DFT results

* C$_{17}$H$_{12}$FNO$_3$ [P2$_1$]: r²SCAN+rVV10 distance to the next valence band 0.00 eV
* NbCrMnAl [F$\bar{4}$3m]: HSE06 calculated band gap 0.46 eV
* Cs2Se2 [Pbam]: r²SCAN+rVV10 energy above hull 0.0 meV/atom, cohesive energy 2.92 eV/atom, density 4.75 g/cm³
* Tl$_2$LaCeSe$_4$ [P2/m]: HSE06 calculated band gap 2.02 eV
* MgTaRh$_2$ [I4/mmm]: PBEsol density of states within about 0.2 eV of the Fermi level 0.366 states/eV per atom, mean Fermi velocity 5.388 10⁵ m/s, shear modulus (Hill average) 79.11 GPa, Young's modulus (Hill average) 210.3 GPa, elastic constant C11 279.9 GPa, elastic constant C12 149.6 GPa
* Y2O2(CN2) [P63/mmc]: r2SCAN energy of formation -2.40 eV/atom
* zircon-type hafnium silicate, B$_{Si}$–N$_{O}$ pair: PBE0 (remark: B_Si–N_O(+1) has rearranged away from the named sites) transition level above valence band (+3/+1) 2.09 eV, transition level above valence band (+1/-1) 2.98 eV
* MgHfO$_3$ (magnesium hafnate) [R$\bar{3}$]: r2SCAN energy of formation -3.44 eV/atom
* SrCu$_4$Sb$_4$ [I4/m]: PBEsol elastic constant C33 110.8 GPa, elastic constant C44 12.86 GPa, Poisson's ratio (Hill average) 0.363, longitudinal speed of sound in a polycrystal 3.349 km/s, transverse speed of sound in a polycrystal 1.555 km/s, elastic Debye temperature 187.6 K
* Mg$_2$CdO$_3$ [P$\bar{3}$m1], (10$\bar{1}$0) surface, terminated by O (out of MgO) over Mg (out of MgO) and CdO: r2SCAN filled surface states above valence top 1.49 eV, tensile surface stress averaged over directions 0.6 N/m
* Co$_8$Zn [I4/mmm]: r2SCAN site moments (Zn) -0.06 μB
* ordered ZnSn$_{0.5}$Ge$_{0.5}$N$_2$ [I$\bar{4}$]: r2SCAN powder d 4.75 pm/V, largest d with pump and harmonic polarised alike 6.48 pm/V, Miller ratio 0.029 pm/V
* La$_2$Y$_3$Pd$_2$ [C2/m], (20$\bar{1}$) surface, terminated by La over La: r2SCAN work function 2.84 eV
* Ni$_5$CuGe$_3$ [P6$_3$/mcm]: r2SCAN electrons per atom (filled shells, Ni 3d) 8.9, band centre from the Fermi level (filled shells, Ni 3d) -2.17 eV, electrons per atom (filled shells, Cu 3d) 9.7, band centre from the Fermi level (filled shells, Cu 3d) -3.40 eV, electrons per atom (filled shells, Ge 4s) 1.5, band centre from the Fermi level (filled shells, Ge 4s) -9.99 eV
* Zn0.867Pb0.133S [F-43m], random alloy: HSE06 calculated band gap 2.57 eV
* ordered Rb$_{0.5}$Na$_{0.5}$YF$_4$ [Pmmm]: r2SCAN energy of formation -3.94 eV/atom
* Sc2Co3Ni [P63/mmc]: r2SCAN nearest neighbours (Co–Co) 2.38 Å, nearest neighbours (Co–Ni) 2.50 Å, nearest neighbours (Sc–Ni) 2.82 Å
* BaPdSnSi$_2$ [I4mm], on the lattice of BaPdGeSi2: PBEsol resistivity from phonons at 300 K (in the basal plane) 14.39 μΩ cm, resistivity from phonons at 300 K (along c) 29.54 μΩ cm, electron-phonon coupling constant λ 0.399, electrons' mean free path at 300 K 9.453 nm
* rhombohedral phosphorus, -1% uniaxial strain along [1-100]: r²SCAN+D3(BJ) density of states within about 0.2 eV of the Fermi level 0.158 states/eV per atom, mean Fermi velocity 6.543 10⁵ m/s, energy relative to the unstrained cell 0.811 meV/atom, uniaxial stress, positive in tension -1.595 GPa
* RbNb$_2$PSe$_{10}$ [Pc]: r²SCAN+rVV10 shear modulus 12.2 GPa, Young's modulus 30.9 GPa, Poisson ratio 0.26, density 4.83 g/cm³, hydrostatic bulk modulus 19.5 GPa, universal anisotropy index 1.8
* Ag$_2$Cd(CO$_3$)$_2$ [R$\bar{3}$]: r2SCAN field gradient Vzz (O) 12.2 ×10²¹ V/m², field gradient's asymmetry (O) 0.97, quadrupole coupling size (O) 7.57 MHz, highest NQR line (O) 2.01 MHz
* LiYbAlCl6 [P-31c]: r2SCAN volume 22.4 Å³/atom
* CrMnB$_3$ [Cmcm]: r2SCAN volume 9.6 Å³/atom
* Na$_3$TeF [Pm$\bar{3}$m], at 4 GPa: r2SCAN (remark: without LO-TO splitting) top optical phonon 310 cm-1
* Eu$_3$Ni$_4$Ga$_4$ [I$\bar{4}$3m]: r2SCAN field gradient Vzz (Eu) -25.9 ×10²¹ V/m², field gradient's asymmetry (Eu) 0.05, quadrupole coupling size (Eu) 565 MHz, highest NQR line (Eu) 169 MHz, field gradient Vzz (Ni) -0.23 ×10²¹ V/m², field gradient's asymmetry (Ni) 0.80
* Ba2 Bi1 Hf1 O6 [P-1]: LDA density of states within about 0.2 eV of the Fermi level 0.244 states/eV per atom
* scottyite (BaCu$_2$Si$_2$O$_7$), Cu 2p XPS peak, reference: copper, in space group 225: r2SCAN (remark: Divalent Cu's line probably comes out about 2 eV too low, so even the shift's sign may be wrong) initial state part of the shift -0.65 eV
* ScRhF$_6$ [R$\bar{3}$], hole self-trapping: r2SCAN trapping energy 1.03 eV, level above valence band 2.15 eV, distortion energy 1.12 eV, hopping barrier 0.37 eV
* KCu$_2$SbSe$_4$ [I$\bar{4}$2m]: r²SCAN+rVV10 net moment 0.00 μB/atom
* Mo$_{52}$W$_{25}$Ni$_{14}$Co$_9$ metallic glass (at.%): r2SCAN (remark: a learned potential made the glass; some cells are partly ordered) harmonic heat capacity (100 K) 0.146 J/(g K), harmonic heat capacity (150 K) 0.183 J/(g K), harmonic heat capacity (200 K) 0.200 J/(g K), harmonic heat capacity (250 K) 0.209 J/(g K), harmonic heat capacity (300 K) 0.214 J/(g K), harmonic heat capacity (400 K) 0.220 J/(g K)
* La$_2$AgGa [P4/mmm]: r2SCAN wavelength (dip in reflectance) 480 nm, reflectance (dip in reflectance) 52 %
* ZrV$_2$B$_4$ [Immm]: r2SCAN resistivity times mean free path along worst axis 29.8 ×10⁻¹⁶ Ω m²